| formula | symmetry | theory | result |
|---|---|---|---|
| hcp ruthenium | P6<sub>3</sub>/mmc | r2SCAN | unit cell volume (2 atoms) 27.09 Å³ |
| Ag<sub>2</sub>BiBr<sub>3</sub>Cl<sub>3</sub>Na | P1 | PET-OMat-S (machine-learned potential) | cell volume 296.9 Å³; number of formula units Z 1 |
| Ag<sub>2</sub>C<sub>2</sub>N<sub>2</sub>OS | Pm | r2SCAN+D3(BJ) | conventional cell volume 130.8 Å³; number of formula units Z 1 |
| Mo<sub>2</sub>RuSi<sub>6</sub> | P-3m1 | PBEsol | conventional cell volume (Z = 1) 136.4 Å³ |